DFT results

With r2SCAN, we obtain for tetragonal potassium azide (I4/mcm, tetragonal) a square root of the per-axis mean-square displacement (MSD) of K at 298 K of 0.142 Å and a square root of the per-axis mean-square displacement (MSD) of N at 298 K of 0.150 Å. With r2SCAN, we obtain for ordered W0.5Mo0.5 (Fd-3m, cubic) a square root of the per-axis mean-square displacement (MSD) of W at 298 K of 0.048 Å and a square root of the per-axis mean-square displacement (MSD) of Mo at 298 K of 0.050 Å. Calculations on Sr3Zn2P4 (C2/m) with r2SCAN yield a square root of the per-axis mean-square displacement (MSD) of Sr at 298 K of 0.095 Å, a square root of the per-axis mean-square displacement (MSD) of Zn at 298 K of 0.098 Å and a square root of the per-axis mean-square displacement (MSD) of P at 298 K of 0.091 Å. With r2SCAN+rVV10, we obtain for strontium indium phosphide (Sr3InP3) (Pnma, orthorhombic) a square root of the per-axis mean-square displacement (MSD) of Sr at 298 K of 0.103 Å, a square root of the per-axis mean-square displacement (MSD) of In at 298 K of 0.093 Å and a square root of the per-axis mean-square displacement (MSD) of P at 298 K of 0.098 Å. Calculations on lanthanum fluoroselenide (P-6m2, hexagonal) with r2SCAN yield a square root of the per-axis mean-square displacement (MSD) of La at 298 K of 0.078 Å, a square root of the per-axis mean-square displacement (MSD) of Se at 298 K of 0.087 Å and a square root of the per-axis mean-square displacement (MSD) of F at 298 K of 0.098 Å. With r2SCAN, we obtain for erbium copper antimonide (Er3Cu3Sb4) (I-43d, cubic) a square root of the per-axis mean-square displacement (MSD) of Er at 298 K of 0.089 Å, a square root of the per-axis mean-square displacement (MSD) of Cu at 298 K of 0.086 Å and a square root of the per-axis mean-square displacement (MSD) of Sb at 298 K of 0.076 Å. Calculations on gadolinium molybdenum oxide (Gd3MoO7) (P2_12_12_1, orthorhombic) with r2SCAN+U yield a square root of the per-axis mean-square displacement (MSD) of Gd at 298 K of 0.070 Å, a square root of the per-axis mean-square displacement (MSD) of Mo at 298 K of 0.059 Å and a square root of the per-axis mean-square displacement (MSD) of O at 298 K of 0.088 Å. Calculations on intermetallic Ba3Al5 (P6_3/mmc, hexagonal) with r2SCAN yield a square root of the per-axis mean-square displacement (MSD) of Ba at 298 K of 0.138 Å and a square root of the per-axis mean-square displacement (MSD) of Al at 298 K of 0.121 Å. With r2SCAN, we obtain for calcium ruthenium oxide (CaRu2O6) (Pnma, orthorhombic) a square root of the per-axis mean-square displacement (MSD) of Ca at 298 K of 0.077 Å, a square root of the per-axis mean-square displacement (MSD) of Ru at 298 K of 0.055 Å and a square root of the per-axis mean-square displacement (MSD) of O at 298 K of 0.075 Å. Calculations on P-aurous bromide with r2SCAN+rVV10 yield a square root of the per-axis mean-square displacement (MSD) of Au at 298 K of 0.151 Å and a square root of the per-axis mean-square displacement (MSD) of Br at 298 K of 0.165 Å. Calculations on K3MoO7P (C2/m, monoclinic) with r2SCAN yield a square root of the per-axis mean-square displacement (MSD) of K at 298 K of 0.133 Å, a square root of the per-axis mean-square displacement (MSD) of Mo at 298 K of 0.096 Å, a square root of the per-axis mean-square displacement (MSD) of P at 298 K of 0.094 Å and a square root of the per-axis mean-square displacement (MSD) of O at 298 K of 0.127 Å. With r2SCAN, we obtain for Ca4GeN8Sn3 (R-3m, rhombohedral) a square root of the per-axis mean-square displacement (MSD) of Ca at 298 K of 0.070 Å, a square root of the per-axis mean-square displacement (MSD) of Sn at 298 K of 0.057 Å, a square root of the per-axis mean-square displacement (MSD) of Ge at 298 K of 0.079 Å and a square root of the per-axis mean-square displacement (MSD) of N at 298 K of 0.070 Å. Calculations on bismuth aluminum chloride (BiAlCl6) (P2_1/c, monoclinic) with r2SCAN+rVV10 yield a square root of the per-axis mean-square displacement (MSD) of Bi at 298 K of 0.151 Å, a square root of the per-axis mean-square displacement (MSD) of Al at 298 K of 0.156 Å and a square root of the per-axis mean-square displacement (MSD) of Cl at 298 K of 0.186 Å. With r2SCAN, we obtain for Cu2ZnSiSe3S (Cm) a square root of the per-axis mean-square displacement (MSD) of Cu at 298 K of 0.126 Å, a square root of the per-axis mean-square displacement (MSD) of Zn at 298 K of 0.113 Å, a square root of the per-axis mean-square displacement (MSD) of Si at 298 K of 0.088 Å, a square root of the per-axis mean-square displacement (MSD) of Se at 298 K of 0.095 Å and a square root of the per-axis mean-square displacement (MSD) of S at 298 K of 0.095 Å. Calculations on K4P2O6·4H2O (Cc, monoclinic) with r2SCAN yield a square root of the per-axis mean-square displacement (MSD) of K at 298 K of 0.152 Å, a square root of the per-axis mean-square displacement (MSD) of H at 298 K of 0.184 Å, a square root of the per-axis mean-square displacement (MSD) of P at 298 K of 0.110 Å and a square root of the per-axis mean-square displacement (MSD) of O at 298 K of 0.152 Å. With r2SCAN+rVV10, we obtain for ordered Ba0.2Sr0.8S (Immm, orthorhombic) a square root of the per-axis mean-square displacement (MSD) of Ba at 298 K of 0.090 Å, a square root of the per-axis mean-square displacement (MSD) of Sr at 298 K of 0.092 Å and a square root of the per-axis mean-square displacement (MSD) of S at 298 K of 0.095 Å. Calculations on calcium tin germanide (Ca6Sn2Ge) (P-62m, hexagonal) with r2SCAN yield a square root of the per-axis mean-square displacement (MSD) of Ca at 298 K of 0.117 Å, a square root of the per-axis mean-square displacement (MSD) of Sn at 298 K of 0.107 Å and a square root of the per-axis mean-square displacement (MSD) of Ge at 298 K of 0.111 Å. With r2SCAN, we obtain for ordered Ga1.75Al0.25O3 (P-1, triclinic) a square root of the per-axis mean-square displacement (MSD) of Ga at 298 K of 0.063 Å, a square root of the per-axis mean-square displacement (MSD) of Al at 298 K of 0.062 Å and a square root of the per-axis mean-square displacement (MSD) of O at 298 K of 0.071 Å. Calculations on intermetallic Zr3In (Pm-3m, cubic) with r2SCAN yield a square root of the per-axis mean-square displacement (MSD) of Zr at 298 K of 0.078 Å and a square root of the per-axis mean-square displacement (MSD) of In at 298 K of 0.075 Å. With r2SCAN, we obtain for In2TeO6 (Pnnm) a square root of the per-axis mean-square displacement (MSD) of In at 298 K of 0.068 Å, a square root of the per-axis mean-square displacement (MSD) of Te at 298 K of 0.062 Å and a square root of the per-axis mean-square displacement (MSD) of O at 298 K of 0.083 Å. Calculations on silver zinc fluoride (AgZnF4) (P2_1/c, monoclinic) with r2SCAN yield a square root of the per-axis mean-square displacement (MSD) of Ag at 298 K of 0.103 Å, a square root of the per-axis mean-square displacement (MSD) of Zn at 298 K of 0.096 Å and a square root of the per-axis mean-square displacement (MSD) of F at 298 K of 0.129 Å. Calculations on lanthanum silver tin sulfide (La3AgSnS7) (P6_3, hexagonal) with r2SCAN yield a square root of the per-axis mean-square displacement (MSD) of Ag at 298 K of 0.122 Å, a square root of the per-axis mean-square displacement (MSD) of La at 298 K of 0.092 Å, a square root of the per-axis mean-square displacement (MSD) of Sn at 298 K of 0.094 Å and a square root of the per-axis mean-square displacement (MSD) of S at 298 K of 0.097 Å. Calculations on Ba5Ho8Mn4O21 (I4/m) with r2SCAN+U yield a square root of the per-axis mean-square displacement (MSD) of Ba at 298 K of 0.085 Å, a square root of the per-axis mean-square displacement (MSD) of Ho at 298 K of 0.063 Å, a square root of the per-axis mean-square displacement (MSD) of Mn at 298 K of 0.071 Å and a square root of the per-axis mean-square displacement (MSD) of O at 298 K of 0.086 Å. With r2SCAN, we obtain for intermetallic SrGaSn (P6_3/mmc, hexagonal) a square root of the per-axis mean-square displacement (MSD) of Sr at 298 K of 0.111 Å, a square root of the per-axis mean-square displacement (MSD) of Ga at 298 K of 0.118 Å and a square root of the per-axis mean-square displacement (MSD) of Sn at 298 K of 0.100 Å. Calculations on scandium oxide (Sc4O) (Cmce, orthorhombic) with r2SCAN yield a square root of the per-axis mean-square displacement (MSD) of Sc at 298 K of 0.085 Å and a square root of the per-axis mean-square displacement (MSD) of O at 298 K of 0.086 Å.